Calculated properties

| Crystal | Method | Remark | Schottky barrier to the conduction band [eV] | Schottky barrier to the valence band [eV] |
|---|---|---|---|---|
| Pca21 ZrO2(110) covered by Im-3m W(110), fit 2 | r2SCAN+rVV10 with HSE06 band edges | this method failed a lab check: a barrier's change between two metals on one substrate | 1.44 | 4.06 |
| Ia-3 In2O3(110) covered by P-6m2 WC(10-10) | r2SCAN+rVV10 with HSE06 band edges | this method failed a lab check: a barrier's change between two metals on one substrate | -0.30 | 2.91 |